First-principles data

1. ordered GaAs0.75P0.25 (space group P-43m): DFT (r2SCAN) large-polaron binding energy for holes 6 meV, electron Fröhlich polaron binding energy 3 meV